First-principles data

1. monoclinic Sr2PdScO6 (P21/c): r²SCAN strontium 4d density of states at the Fermi energy per eV per strontium atom 0.065, palladium 4d density of states at the Fermi energy per eV per palladium atom 1.12, scandium 3d density of states at the Fermi energy per eV per scandium atom 0.018, oxygen 2p density of states at the Fermi energy per eV per oxygen atom 0.50
2. trigonal Sr3RhTi2O9 (P-3m1): r²SCAN strontium 4d density of states at the Fermi energy per eV per strontium atom 0.035, rhodium 4d density of states at the Fermi energy per eV per rhodium atom 2.04, titanium 3d density of states at the Fermi energy per eV per titanium atom 0.037, oxygen 2p density of states at the Fermi energy per eV per oxygen atom 0.20
3. monoclinic La6Ru2Zn (C2/m): r²SCAN lanthanum 5d density of states at the Fermi energy per eV per lanthanum atom 0.81, lanthanum 4f density of states at the Fermi energy per eV per lanthanum atom 0.10, ruthenium 4d density of states at the Fermi energy per eV per ruthenium atom 0.48, zinc 3d density of states at the Fermi energy per eV per zinc atom 0.010
4. cubic DyAl (Pm-3m): r²SCAN dysprosium 5d density of states at the Fermi energy per eV per dysprosium atom 0.40, aluminum 3p density of states at the Fermi energy per eV per aluminum atom 0.13